Computed values

r²SCAN run on HfMg2O4 (space group C2/m) (remark: without LO-TO splitting) finished: maximum zone-center phonon frequency (no LO-TO splitting) = 744 cm-1
MEAM (force field) run on PdCo5 (space group P-3m1), under 10 GPa (remark: without LO-TO splitting) finished: maximum zone-center phonon frequency (no LO-TO splitting) = 340 cm-1